DFT results

Mg2SnSiP4 in I-4, P vacancy, in the growth that favours it most by r2SCAN with HSE06 band edges -> formation energy with Fermi level at valence band top (charge -3) 9.60 eV
MgHgS2 in P3m1, vacant magnesium site, in the growth that favours it most by r2SCAN with HSE06 band edges (remark: further charges may be stable) -> formation energy with Fermi level at valence band top (charge -2) 3.62 eV
Ca3Ga2N4 in C2/c, vacant nitrogen site, site 8f at 0.12 0.33 0.02, in the growth that favours it most by r2SCAN with HSE06 band edges (remark: further charges may be stable) -> formation energy with Fermi level at valence band top (charge -3) 11.04 eV
2H-gallium antimonide, carbon on the antimony site, in the growth that favours it most by r2SCAN+rVV10 with HSE06 band edges -> formation energy with Fermi level at valence band top (charge 0) 2.25 eV, formation energy with Fermi level at valence band top (charge -1) 2.27 eV
K3(CO3)F in R-3c, vacant fluorine site, in the growth that favours it most by r2SCAN with HSE06 band edges -> formation energy with Fermi level at valence band top (charge +1) -2.89 eV, formation energy with Fermi level at valence band top (charge 0) 0.94 eV, formation energy with Fermi level at valence band top (charge -1) 6.71 eV
ilmenite-type zinc metatitanate, titanium interstitial, in the growth that favours it most by r2SCAN with HSE06 band edges (remark: further charges may be stable) -> formation energy with Fermi level at valence band top (charge +3) -7.32 eV, formation energy with Fermi level at valence band top (charge +2) -4.26 eV
Bi2MgO5 in Pbca, vacant oxygen site, site 8c at 0.03 0.68 0.69, in equilibrium with the phases into which the crystal would decompose by r2SCAN with HSE06 band edges (remark: further charges may be stable) -> formation energy with Fermi level at valence band top (charge +2) -0.58 eV, formation energy with Fermi level at valence band top (charge +1) 0.34 eV, formation energy with Fermi level at valence band top (charge 0) 1.36 eV
BaSb2B2O7 in R32, silicon on the boron site, in the growth that favours it most by r2SCAN with HSE06 band edges -> formation energy with Fermi level at valence band top (charge +1) -1.59 eV
ScAl7N8 in Cm, chromium on the scandium site, in the growth that favours it most by r2SCAN with HSE06 band edges -> formation energy with Fermi level at valence band top (charge +3) -4.12 eV, formation energy with Fermi level at valence band top (charge +2) -3.67 eV, formation energy with Fermi level at valence band top (charge +1) -2.74 eV, formation energy with Fermi level at valence band top (charge 0) 0.45 eV, formation energy with Fermi level at valence band top (charge -1) 4.60 eV, formation energy with Fermi level at valence band top (charge -2) 9.78 eV
AgCuGa2O4 in P-6m2, antisite silver on the copper sublattice, in the growth that favours it most by r2SCAN with HSE06 band edges -> formation energy with Fermi level at valence band top (charge 0) 0.15 eV
BaSr2F6 in I4/mmm, lanthanum on the strontium site, in the growth that favours it most by r2SCAN with HSE06 band edges (remark: further charges may be stable) -> formation energy with Fermi level at valence band top (charge +1) -7.23 eV
β-ruthenium tetraphosphide in P-1, nitrogen on the phosphorus site, site 2i at 0.27 0.43 0.45, in the growth that favours it most by r2SCAN with HSE06 band edges (remark: further charges may be stable) -> formation energy with Fermi level at valence band top (charge +2) 1.51 eV, formation energy with Fermi level at valence band top (charge 0) 1.87 eV, formation energy with Fermi level at valence band top (charge -1) 3.46 eV, formation energy with Fermi level at valence band top (charge -2) 5.77 eV